DFT results

* monoclinic Zn3Ag2F8 (space group C2/m): DFT (r2SCAN) effective mass of electrons 0.50 mₑ
* copper(110)/1L tin monoxide contact: r2SCAN+rVV10 rigid work of separation 1.208 J m⁻², interlayer distance 2.181 Å, WF of the contact 4.501 eV, vacuum level with the sheet relative to that without it -0.656 eV
* trigonal Pt9CoMn2 (space group P-3m1): DFT (r2SCAN) (remark: not the ground state) incompressibility 232 GPa
* monoclinic stannane (space group C2/c), at 2 GPa: r2SCAN+D3(BJ) lowest zone-center optical phonon frequency (negative if imaginary) 45.13 1/cm
* tetragonal In2AgPSe2 (space group I-4m2), electrons as charge carriers: r2SCAN + SOC (remark: The undoped crystal's own electrons and holes change the coefficient by 10 μV/K or more up to 10¹⁸ per cm³ at 600 K and up to 10¹⁸ at 900 K, and the second set's often at heavier doping and lower temperature too. Those values hang on the gap, and on giving electrons and holes the same relaxation time. r2SCAN usually makes a gap too narrow. HSE06 gives these bands a gap of 0.81 eV) thermopower S with 1e+18 carriers/cm³ at 300 K -160 μV/K, thermopower S with 1e+19 carriers/cm³ at 300 K -54 μV/K
* monoclinic InTl2Na3O6 (space group C2/m): r2SCAN shifted to the HSE06 gap RI (λ = 589 nm, ⊥ ab plane) 2.07, index of refraction for a-polarized light (589 nm) 2.19, refractive index at 589 nm for light polarized along b 2.19
* monoclinic MgGe2Sn2O5 (space group Cm): HISS (remark: doubtful: the cell's symmetry or starting geometry may have kept it from a lower structure) hole conductivity effective mass (directional harmonic mean) 1.414 mₑ
* orthorhombic HgTmRbTe3 (space group Cmcm): r2SCAN+rVV10 E_f -1.14 eV/atom
* Hf2In5 (space group P4/mbm): DFT (r2SCAN) unscreened free-electron (Drude) plasma energy 3.40 eV, unscreened plasma energy (minimum over polarisation directions) 2.25 eV, lowest volume plasmon energy Ep 13.33 eV, fraction of incident sunlight absorbed by an opaque specimen 41 %, daylight transmission at 10 nm thickness 20 %, energy width ΔE of the hyperbolic window 0.00 eV
* hexagonal AlFeY3S7 (space group P6_3): DFT (r2SCAN) modulus of rigidity 34.2 GPa, E 87.6 GPa, negative ratio of transverse to axial strain 0.28, mass per unit volume 3.87 g cm⁻³, bulk modulus 66.1 GPa, universal anisotropy factor AU 0.02
* orthorhombic ScCe2LiS5 (space group Cmc2_1): DFT (r2SCAN) E_f -2.19 eV/atom
* orthorhombic rubidium pentasulfide (space group P2_12_12_1), (001) surface plane, top layer Rb, then S: r2SCAN+rVV10 Δz of surface Rb (positive away from the slab center) 0.00 Å
* melt-quenched amorphous Hf19.3Si14O66.7: r2SCAN+rVV10 (remark: a learned potential made the glass) minimum thermal conductivity at 300 K (Cahill-Pohl model) 0.91 W m⁻¹ K⁻¹, high-temperature minimum thermal conductivity (Cahill model) 1.0 W m⁻¹ K⁻¹, compressional wave velocity 4.80 km s⁻¹, transverse sound velocity vt 2.61 km s⁻¹
* rhombohedral Al3NiZr2 (space group R-3m), (01-12) surface plane, no spin: DFT-PBEsol surface energy per unit area 2.07 J m⁻²
* Pna2_1 zinc germanium nitride (010)/Pnna tin tungstate (010): r2SCAN+rVV10 work of separation W_sep 1.14 J m⁻², minimum interfacial distance 2.13 Å, dipole-induced potential shift at the interface 0.85 eV
* trigonal BaSiTeO6 (space group P-31c): DFT (r2SCAN) E_f -2.29 eV/atom
* hexagonal MnCoGe (space group P63/mmc): HSEsol net spin moment 1.54 Bohr magnetons per atom; vs experiment: saturation moment per atom 0.9 μB (Ni2In type)
* monoclinic CaK3HAs2O8 (space group C2/m): DFT (r2SCAN) ∂Eg/∂p 80.1 meV/GPa, calculated slope of Eg versus the natural logarithm of volume -4.20 eV, calculated hydrostatic deformation potential of the lowest direct gap (dE/d ln V) -4.20 eV, bulk modulus 52.4 GPa
* BaV2O5(SeO3) (space group Pnma): DFT (r2SCAN) energy above the hull (EAH) 0.0 meV atom⁻¹, crystal binding energy relative to isolated atoms 5.38 eV/atom, mass per unit volume 4.36 g cm⁻³
* Ba2MnZn2As2O2 (space group I4/mmm), +1% biaxial strain in the (001) plane: TM density of electronic states g(E) within roughly 0.2 eV on either side of the Fermi level 0.087 states/eV per atom, spin polarization P close to the Fermi level 6.58 %, highest spin magnetic moment among all atomic sites 4.282 μ_B
* rhombohedral W3Ta4Ti (space group R3m): DFT (r2SCAN) net spin moment 0.00 Bohr magnetons per atom
* monoclinic arsenic oxychloride (space group C2): hybrid DFT (HSE06) calculated smallest direct band-gap energy Eg,dir 4.41 eV, calculated energy gap including spin-orbit interaction 4.38 eV
* Ba2YHfO6 (space group Fm-3m): DFT (r2SCAN) density of states at the Fermi level 0.53 per eV per atom
* tetragonal Ca3Rb4Br10 (space group I4/mmm): r2SCAN+rVV10 energy above the hull (EAH) 36 meV atom⁻¹, crystal binding energy relative to isolated atoms 3.62 eV/atom, mass per unit volume 3.38 g cm⁻³